Calculated properties

Within DFT-r2SCAN, Sr₂Ni₄ZnGe₃ in P4̄m2, tetragonal is found to have a conventional cell volume (10 atoms) of 172.2 Å³ and a volume per atom of 17.22 Å³.
Within DFT-r2SCAN, AgMgAlF₆ in Pmma, orthorhombic is found to have a conventional cell volume of 215.1 Å³ and a number of atoms in the cell of 18.
LuScGeSiO₇ in P1, triclinic was studied in DFT-PBEsol, where its conventional cell volume (Z = 1) equals 136.8 Å³.
Ti₆FeAs₂ in P6̄2m, hexagonal was studied in DFT-r2SCAN, where its conventional cell volume (Z = 1) equals 139.7 Å³ and its volume per atom equals 15.52 Å³.